Computed values

rev-vdW-DF2 gives AuICl4 (C2/m) a conventional cell volume (12 atoms) of 364.8 Å³ and a volume per atom of 30.40 Å³.
r²SCAN predicts that La2Hf3O9 (P-3c1) has a conventional cell volume (28 atoms) of 402.6 Å³.
r²SCAN+rVV10 predicts that Al2BiP (I-42d) has a conventional cell volume (16 atoms) of 405.8 Å³.
GGA-PBEsol gives WRu5Al4 (P4/mmm, #123) a conventional cell volume of 134.7 Å³ and a number of formula units Z of 1.